{"compound": "InGaAl₂O₆", "space_group": "Cm", "method": "SevenNet-l3i5 (machine-learned potential)", "volume of the unit cell [Å³]": 223.7, "number of formula units Z": 2, "volume per atom [Å³]": 11.18}
{"compound": "NaMg₄", "space_group": "P2₁/m", "method": "r2SCAN", "volume of the unit cell (Z = 16) [Å³]": 2002, "volume per atom [Å³]": 25.02}
{"compound": "Zn4Sn2SiGeO12", "space_group": "R3", "method": "r²SCAN+rVV10", "volume of the unit cell (hexagonal axes) [Å³]": 600.0, "number of formula units Z": 3}
{"compound": "Sr₂Ni₃", "space_group": "P-3m1", "method": "r2SCAN", "volume of the unit cell [Å³]": 125.1, "number of formula units Z": 1}